Within r2SCAN meta-GGA, HfZrPd4Zn2 (space group P4/mmm) is found to have a unit cell volume of 129.2 Å³ and a number of formula units Z of 1.
MgCdS2 (space group P3m1) was studied in r2SCAN meta-GGA, where its unit cell volume (4 atoms) equals 96.14 Å³ and its volume per atom equals 24.04 Å³.
Cs3HICl (space group P21/m) was studied in r2SCAN+rVV10, where its unit cell volume equals 486.8 Å³, its number of atoms in the cell equals 12 and its volume per atom equals 40.57 Å³.
Within DFT-LDA, carborundum (space group P63/mmc) is found to have a unit cell volume (Z = 2) of 56.44 Å³.
Zr4Ru5Rh2As6 (space group I-4m2) was studied in DFT (PBE), where its unit cell volume (Z = 2) equals 550.5 Å³ and its volume per atom equals 16.19 Å³.
Within r2SCAN+rVV10, MgAl2SiAs4 (space group I-4) is found to have a unit cell volume of 367.2 Å³ and a number of formula units Z of 2.
Within MACE-MPA-0 (machine-learned potential), Ce2O2Cl5 (space group Cmmm) is found to have a unit cell volume (18 atoms) of 512.7 Å³.
Within DFT (PBEsol), Hf2NbC3 (space group C2/m) is found to have a unit cell volume of 141.4 Å³ and a number of atoms in the cell of 12.
Within DFT (PBEsol), Fe2Co3Si (space group P-3m1) is found to have a unit cell volume (6 atoms) of 64.55 Å³ and a volume per atom of 10.76 Å³.
Cs2CdMnCl6 (space group P4/mmm) was studied in r2SCAN+U, where its unit cell volume equals 280.1 Å³ and its number of formula units Z equals 1.
In7Sb2 (space group P-31m) was studied in MS-PBEl, where its unit cell volume equals 238.9 Å³, its number of formula units Z equals 1 and its volume per atom equals 26.55 Å³.
Within r2SCAN+U, CaFe2Si4O12 (space group C2) is found to have a unit cell volume of 431.3 Å³, a number of atoms in the cell of 38 and a volume per atom of 11.35 Å³.
Within DFT (PBEsol), IrCuO4 (space group I41md) is found to have a unit cell volume of 242.5 Å³ and a number of atoms in the cell of 24.
TlYbSe2 (space group P63/mmc) was studied in ωB97X, where its unit cell volume (Z = 2) equals 234.5 Å³.
Within r2SCAN meta-GGA, scandium orthotantalate (space group C2/m) is found to have a unit cell volume (24 atoms) of 328.0 Å³.
Within optB86b-vdW, CaFePtSi2 (space group I-4m2) is found to have a unit cell volume (10 atoms) of 160.6 Å³.